First-principles data

Crystal  Space group  Case  Theory  Remark  Result  measured
Ni$_{3}$In phase  -  -  r2SCAN meta-GGA  -  relative volume of formation -12.4 %; enthalpy of formation -22.24 kJ/mol; E$_{hull}$ (compound itself excluded from the hull) 20.8 kJ/mol; Young modulus 171 GPa; bulk modulus (K) 167 GPa; shear modulus of elasticity 64 GPa  -
hexagonal Zr$_{5}$CoPb$_{3}$  P6$_{3}$/mcm  -  r2SCAN meta-GGA  -  energy above the convex hull 0.0 meV/atom; cohesive energy of the solid 5.00 eV/atom; DOS at the Fermi level 0.83 per eV per atom; bare Sommerfeld coefficient 17.55 mJ/(mol K²); ρ$_{calc}$ 9.59 g/cm^3; SOC-corrected formation energy -0.389 eV/atom  -
triclinic BaAg$_{2}$ZnF$_{8}$  P$\bar{1}$  -  r2SCAN meta-GGA  -  heat capacity at constant volume (50 K) 74 J/(mol K); heat capacity at constant volume (100 K) 156 J/(mol K); heat capacity at constant volume (200 K) 238 J/(mol K); heat capacity at constant volume (298 K) 268 J/(mol K); heat capacity at constant volume (600 K) 290 J/(mol K); heat capacity at constant volume (1000 K) 296 J/(mol K)  -
monoclinic FeSe$_{4}$  C2/m  -  PBEsol+DMFT  -  coefficient of the T-linear term in the electronic heat capacity 2.205 mJ/(mol K²)  -
tetragonal Pd$_{4}$Pt$_{15}$Ag  P4/mmm  -  r2SCAN meta-GGA  -  energy above the convex hull 11 meV/atom; cohesive energy of the solid 5.25 eV/atom; DOS at the Fermi level 1.60 per eV per atom; bare Sommerfeld coefficient 75.6 mJ/(mol K²); ρ$_{calc}$ 18.84 g/cm^3; SOC-corrected formation energy -0.023 eV/atom  -
orthorhombic La$_{12}$SnGe$_{5}$  Immm  -  r2SCAN meta-GGA  -  energy above the convex hull 75 meV/atom; cohesive energy of the solid 4.57 eV/atom; DOS at the Fermi level 0.69 per eV per atom; bare Sommerfeld coefficient 29.2 mJ/(mol K²); ρ$_{calc}$ 6.35 g/cm^3; SOC-corrected formation energy -0.695 eV/atom  -
orthorhombic YNi$_{5}$Sb$_{3}$  Cmcm  -  r2SCAN meta-GGA  -  energy above the convex hull 79 meV/atom; cohesive energy of the solid 4.26 eV/atom; DOS at the Fermi level 0.57 per eV per atom; bare Sommerfeld coefficient 11.97 mJ/(mol K²); ρ$_{calc}$ 8.27 g/cm^3; SOC-corrected formation energy -0.361 eV/atom  -
hexagonal LaAu$_{3}$In$_{2}$  P6$_{3}$/mmc  -  a learned potential, harmonic, on a structure that the potential relaxed and DFT didn't  -  first phononic band gap edge ratio from a machine-learned interatomic potential (upper/lower, 1 when there is no gap) 1; E$_{ZP}$ (ML potential) 16.4 meV/atom; vibrational entropy at 298 K by a learned potential 295.8 J/(mol K)  -
monoclinic Ti$_{3}$NiPd$_{3}$  C2/m  -  r2SCAN meta-GGA  -  energy above the convex hull 91 meV/atom; cohesive energy of the solid 4.89 eV/atom; DOS at the Fermi level 0.78 per eV per atom; bare Sommerfeld coefficient 12.81 mJ/(mol K²); ρ$_{calc}$ 8.24 g/cm^3  -
cubic In$_{4}$BiSb$_{3}$  P$\bar{4}$3m  -  PET-OMAD-S (machine-learned potential)  -  mean linear thermal expansivity at 300 K 9.920 10⁻⁶/K; average Grüneisen parameter at 300 K 1.040; isobaric heat capacity C$_{p}$ at T = 300 K 195.68 J/(mol K); S at 298.15 K 362.80 J/(mol K)  -
orthorhombic Mg$_{2}$CrN$_{3}$  Cmc2$_{1}$  -  r2SCAN meta-GGA  -  vibrational entropy at 50 K 3.0 J/(mol K); vibrational entropy at 100 K 15.6 J/(mol K); vibrational entropy at 200 K 53.4 J/(mol K); vibrational entropy at 298 K 90.0 J/(mol K); vibrational entropy at 600 K 175.8 J/(mol K); vibrational entropy at 1000 K 247.2 J/(mol K)  -
cubic MgPtAgZn  F$\bar{4}$3m  -  r2SCAN meta-GGA  -  energy above the convex hull 44 meV/atom; cohesive energy of the solid 3.40 eV/atom; DOS at the Fermi level 0.30 per eV per atom; bare Sommerfeld coefficient 2.80 mJ/(mol K²); ρ$_{calc}$ 10.49 g/cm^3; SOC-corrected formation energy -0.447 eV/atom  -
tetragonal CaSc$_{4}$  I4/mmm  -  r2SCAN meta-GGA  -  energy above the convex hull 113 meV/atom; cohesive energy of the solid 3.53 eV/atom; DOS at the Fermi level 0.49 per eV per atom; bare Sommerfeld coefficient 5.80 mJ/(mol K²); ρ$_{calc}$ 2.61 g/cm^3  -
orthorhombic Ni$_{3}$Pt$_{4}$  Immm  double counting: fixed, bands: r2scan, kelvin: 600  r²SCAN+DMFT at 600 K with a fixed double counting  -  magnetic-ion contribution to the states at the poorer edge of the DMFT gap (0 if there is no gap or a wide band sets it) 0.00 %; electronic heat capacity coefficient by DMFT 44.8 mJ/(mol K²)  -
hR24-WB$_{3}$  R$\bar{3}$m  -  PET-OMAD-S (machine-learned potential)  -  frequency of the lowest Γ-point optical mode (negative values denote imaginary frequencies) 159.2 cm⁻¹; mean linear thermal expansivity at 300 K 5.277 10⁻⁶/K; average Grüneisen parameter at 300 K 1.543; isobaric heat capacity C$_{p}$ at T = 300 K 60.44 J/(mol K); S at 298.15 K 50.28 J/(mol K)  -
hexagonal Sc$_{3}$Rh$_{2}$PdGa$_{3}$  P$\bar{6}$2m  -  r2SCAN meta-GGA  -  energy above the convex hull 33 meV/atom; cohesive energy of the solid 4.85 eV/atom; DOS at the Fermi level 0.60 per eV per atom; bare Sommerfeld coefficient 12.69 mJ/(mol K²); ρ$_{calc}$ 7.18 g/cm^3  -
monoclinic Mg$_{5}$CoO$_{6}$  C2/m  -  r²SCAN+U  -  vibrational entropy at 50 K 2 J/(mol K); vibrational entropy at 100 K 20 J/(mol K); vibrational entropy at 200 K 96 J/(mol K); vibrational entropy at 298 K 175 J/(mol K); vibrational entropy at 600 K 354 J/(mol K); vibrational entropy at 1000 K 499 J/(mol K)  -
C54 TiSi$_{2}$  -  -  r²SCAN, harmonic, at constant volume  -  C$_{V}$(298 K) from r2SCAN harmonic phonons 63.9 J/(mol K)  heat capacity 65.5 J/(mol K) (298.15 K)
ScTi2Fe3  P4/mmm  -  PBEsol+DMFT  -  coefficient of the T-linear term in the electronic heat capacity 15.552 mJ/(mol K²)  -
tetragonal Ti$_{3}$TaNi$_{12}$  P4/mmm  -  r2SCAN meta-GGA  -  energy above the convex hull 56 meV/atom; cohesive energy of the solid 5.24 eV/atom; DOS at the Fermi level 0.69 per eV per atom; bare Sommerfeld coefficient 25.9 mJ/(mol K²); ρ$_{calc}$ 9.22 g/cm^3; SOC-corrected formation energy -0.381 eV/atom  -
Ni$_{3}$In$_{7}$ with 2/6 of the Ni sublattice occupied by Cu and 6/14 of the In sublattice by Pb  -  -  r2SCAN meta-GGA  it fails the test of stability  relative volume of formation -6.54 %; enthalpy of formation 0.0250 eV/atom; E$_{hull}$ (compound itself excluded from the hull) 0.15 eV/atom  -
γ-Nb$_{4}$N$_{3}$  -  +0.75% uniaxial strain along [110]  PBEsol+DMFT  -  coefficient of the T-linear term in the electronic heat capacity 7.854 mJ/(mol K²)  -
tetragonal CaInTe$_{2}$  P4/mmm  -  r²SCAN+rVV10  -  energy above the convex hull 58 meV/atom; cohesive energy of the solid 3.59 eV/atom; DOS at the Fermi level 0.28 per eV per atom; bare Sommerfeld coefficient 2.64 mJ/(mol K²); ρ$_{calc}$ 5.47 g/cm^3; SOC-corrected formation energy -1.117 eV/atom  -
triclinic NaZnHP$_{2}$O$_{7}$  P$\bar{1}$  -  r2SCAN meta-GGA  -  vibrational entropy at 50 K 14 J/(mol K); vibrational entropy at 100 K 53 J/(mol K); vibrational entropy at 200 K 132 J/(mol K); vibrational entropy at 298 K 199 J/(mol K); vibrational entropy at 600 K 352 J/(mol K); vibrational entropy at 1000 K 487 J/(mol K)  -
orthorhombic Ta$_{3}$Nb$_{3}$Sn$_{2}$  Pmm2  -  r2SCAN meta-GGA  -  energy above the convex hull 2 meV/atom; cohesive energy of the solid 6.37 eV/atom; DOS at the Fermi level 1.13 per eV per atom; bare Sommerfeld coefficient 21.36 mJ/(mol K²); ρ$_{calc}$ 11.82 g/cm^3; SOC-corrected formation energy -0.162 eV/atom  -
hexagonal Sc$_{3}$Zr$_{3}$MnSb$_{2}$  P$\bar{6}$2m  at 2 GPa  PBEsol+DMFT  -  coefficient of the T-linear term in the electronic heat capacity 37.872 mJ/(mol K²)  -
rhombohedral Pd$_{2}$AgSi$_{4}$  R$\bar{3}$m  -  r2SCAN meta-GGA  -  energy above the convex hull 223 meV/atom; cohesive energy of the solid 4.32 eV/atom; DOS at the Fermi level 0.33 per eV per atom; bare Sommerfeld coefficient 5.39 mJ/(mol K²); ρ$_{calc}$ 6.18 g/cm^3  -
rhombohedral Co$_{3}$Ni$_{4}$  R3  -  PBEsol+DMFT  -  coefficient of the T-linear term in the electronic heat capacity 128.87 mJ/(mol K²)  -
orthorhombic CaRh$_{2}$B$_{2}$  Fddd  -  PBEsol+DMFT  -  coefficient of the T-linear term in the electronic heat capacity 2.190 mJ/(mol K²)  -
FeAl  Pm-3m  -  PBEsol+DMFT  -  coefficient of the T-linear term in the electronic heat capacity 11.322 mJ/(mol K²)  -
VRh6Ir2  C2/m  -  r2SCAN meta-GGA  -  energy above the convex hull 43 meV/atom; cohesive energy of the solid 5.91 eV/atom; DOS at the Fermi level 0.94 per eV per atom; bare Sommerfeld coefficient 19.89 mJ/(mol K²); ρ$_{calc}$ 14.13 g/cm^3; SOC-corrected formation energy -0.188 eV/atom  -
monoclinic Pt$_{4}$Ag$_{5}$  Cm  -  r2SCAN meta-GGA  -  energy above the convex hull 50 meV/atom; cohesive energy of the solid 4.14 eV/atom; DOS at the Fermi level 0.67 per eV per atom; bare Sommerfeld coefficient 14.22 mJ/(mol K²); ρ$_{calc}$ 15.01 g/cm^3; SOC-corrected formation energy -0.015 eV/atom  -